Simulation summary

Pd-Au-Ga compound Pd4Au3Ga (I4/mmm) by r²SCAN+rVV10 -> unit cell volume (16 atoms) 248.5 Å³
Mg-Zr-Ti compound Mg2ZrTi (P4mm) by r²SCAN+rVV10 -> unit cell volume 84.48 Å³, number of formula units Z 1
Ni-Rh compound Ni4Rh (I4/m) by DFT-PBEsol -> unit cell volume (10 atoms) 111.3 Å³
InGaSb2 (P3m1) by DFT-PBEsol -> unit cell volume 252.9 Å³, number of formula units Z 2
Cs3RbPd2C4 (cesium rubidium palladium carbide) (Cm) by DFT-PBEsol -> unit cell volume 555.3 Å³, number of formula units Z 2
Ni6PSn2 (P-62m) by DFT-PBE -> unit cell volume (9 atoms) 121.5 Å³
W-Ni-Be compound WNiBe (Ama2) by DFT-r2SCAN -> unit cell volume (Z = 8) 266.9 Å³, volume per atom 11.12 Å³
ZnCd5S4Te2 (P1) by Stillinger-Weber (force field) -> unit cell volume 319.8 Å³, number of formula units Z 1